DFT results

crystal & symmetry & theory & constant-pressure heat capacity at 300 K from a machine-learning potential [J/(mol K)] \\
\hline
CrN$_4$Zn$_3$ & Pmn2$_1$, no. 31 & PET-OMAD, quasi-harmonic to first order, at constant pressure, on a structure that the potential relaxed and DFT didn't & 149.6 \\